Within DFT-r2SCAN, Li₃Mg₂NpO₆ (lithium magnesium neptunium oxide) (C2/m, monoclinic) is found to have a distance to the next valence band of its spin of 0.50 eV and a distance to the valence top of the other spin of 1.89 eV.